At the DD-RSH-CAM level, F on O's site in Zr2ON2 (space group P1) (site 1a at 0.02 0.75 0.03) shows a charge-state transition level (+/0) referenced to the VBM of 2.93 eV and a charge-state transition level (+/0) under the CBM of 0.01 eV.
According to DFT-r2SCAN, AgSn2(PO4)3 (space group R-3) has an energy above the convex hull of 0.0 meV atom⁻¹, an atomisation energy per atom of 5.05 eV/atom, a ρ of 4.41 g/cm^3 and an E_form (SOC) of -2.068 eV/atom.
At the DFT-r2SCAN level, IrSb2 (space group Pnnm, #58) shows a plasma frequency of 3.62 eV, an rms Fermi velocity ⟨v_F²⟩^(1/2) of 6.11 ×10⁵ m/s, a product of resistivity and mean free path of 23.6 ×10⁻¹⁶ Ω m², a minimum plasma frequency of 2.93 eV, a plasma frequency along the direction where it is highest of 4.56 eV and an electrical resistivity times electron mean free path (ρ·λ) for transport along the best axis of 15.7 ×10⁻¹⁶ Ω m².
According to DFT-r2SCAN, PbAg2CaSSe3 (space group P1, #1) (at 1.5 gigapascals) has an electronic DOS in a window of about ±0.2 eV centered on the Fermi energy of 0.450 states/eV per atom.
At the r²SCAN + SOC level, hole-type charge carriers in AgLa5S8 (space group I-4, #82) shows a thermopower S with 1e+18 carriers/cm³ at 900 K of 711 uV/K, a thermopower S with 1e+19 carriers/cm³ at 900 K of 512 uV/K, a thermopower S with 1e+20 carriers/cm³ at 900 K of 314 uV/K and a thermopower S with 1e+21 carriers/cm³ at 900 K of 113 uV/K.
According to r²SCAN+rVV10, BaIn2Se4 (space group I422) (at 600 K) has a cubic anharmonic force as a percentage of the harmonic force at classical thermal displacements of 29, a percentage contribution of four-phonon processes to the scattering of heat-carrying phonons of 17 and a percentage of lattice thermal conductivity from wave-like tunnelling of 13.
At the r²SCAN+rVV10 level, Bi2Sr3 (space group I-42d, #122) shows a ⟨V_Bader⟩(Sr) of 23.8 Å^3 and a ⟨V_Bader⟩(Bi) of 62.4 Å^3.
According to DFT-r2SCAN, ordered Ba0.25Sr0.75Mg2 (space group P3m1, #156) has a first-neighbor distance r(Mg–Mg) of 3.19 angstrom, a first-neighbor distance r(Sr–Mg) of 3.72 angstrom and a first-neighbor distance r(Ba–Mg) of 3.78 angstrom.
At the DFT-r2SCAN level, Ga4V2Sc (space group I4/mmm, #139) shows a resistivity–mean free path product along the worst axis of 48.3 ×10⁻¹⁶ Ω m².
At the DFT-r2SCAN level, ZnY2Ca (space group P4/mmm, #123) shows a cell volume per atom of 30 Å³ per atom.
According to r²SCAN+D3(BJ), ZrV3S5Te3 (space group P3m1, #156) (in the unit cell of Hf3ZrS5Te3) (remark: without LO-TO splitting) has a highest-frequency Γ mode without LO–TO splitting of 312 1/cm.
According to DFT-r2SCAN, AgCuCa2 (space group P21/m, #11) has an unscreened Drude plasma energy of 4.93 eV, a lowest principal unscreened plasma frequency of 4.19 eV, a lowest plasmon frequency of 8.69 eV, a −Re(ε)/Im(ε) at a wavelength of 633 nm of 0.84, a solar absorptivity of the opaque material of 30 % and a visible light transmission (VLT) through a 10 nm film of 42 %.
At the TM level, MoMgSe4 (space group P2/c, #13) shows a formation enthalpy of -0.4 eV/atom.
According to r²SCAN + SOC, FeNi2Cu (space group I4/mmm) has a local orbital moment on Ni for spin quantisation along the c axis of 0.036 μB, a local orbital moment on Cu for spin quantisation along the c axis of 0.003 μB, an orbital moment of Ni for a-axis magnetisation of 0.034 μB and an orbital moment of Cu for a-axis magnetisation of 0.004 μB.
At the DFT-r2SCAN level, BaAu10Bi (space group Pmmm) shows a first-neighbor distance r(Au–Au) of 2.77 angstrom, a first-neighbor distance r(Au–Bi) of 3.13 angstrom and a first-neighbor distance r(Ba–Au) of 3.37 angstrom.
According to DFT-r2SCAN, NiGa5 (space group I4/mcm) has a F_vib(50 K) of 25 meV atom⁻¹, a F_vib(100 K) of 20 meV atom⁻¹, a F_vib(200 K) of -2 meV atom⁻¹, a F_vib(298 K) of -36 meV atom⁻¹, a F_vib(600 K) of -184 meV atom⁻¹ and a F_vib(1000 K) of -439 meV atom⁻¹.